DFT results

When K2Mg2SbP in No. 74 is calculated with PET-OMAD-S (machine-learned potential), the unit-cell volume is 674.4 Å³ and the number of formula units Z is 4.